DFT results

We ran GGA-PBEsol on LiInO2 (#194) and found that its unit cell volume is 107.1 Å³ and its number of formula units Z is 2.